Simulation summary

[r2SCAN + SOC] monoclinic HgIr2O6 [C2/m]: orbital moment μL of Ir for b-axis magnetisation = 0.110 μ_B
[r2SCAN + SOC] orthorhombic Sc3Co2Ge3 [Cmcm]: orbital moment μL of Co for b-axis magnetisation = 0.055 μ_B, orbital magnetic moment of cobalt with spins along c = 0.046 μ_B
[r2SCAN + SOC] tetragonal Ta2NiPd9 [P4/mmm]: orbital magnetic moment of nickel with spins along c = 0.089 μ_B, mL(Ni) with spins along the a direction = 0.093 μ_B
[r2SCAN + SOC] triclinic C14H8CuF4N4O4 [P-1]: m_orb(Cu) for M ∥ [1 0.85 −0.41] = 0.021 μ_B, m_orb(Cu) for M ∥ [0.66 −0.53 1] = 0.022 μ_B